Computed values

According to r2SCAN meta-GGA, RbCaPS<sub>4</sub> (space group P2<sub>1</sub>/m, no. 11) has a magnetic moment of 0.00 μB per formula unit.
At the r2SCAN+U+rVV10 level, MoO(OH)3 (space group P1) shows a total magnetic moment per formula unit of 1.00 μ_B.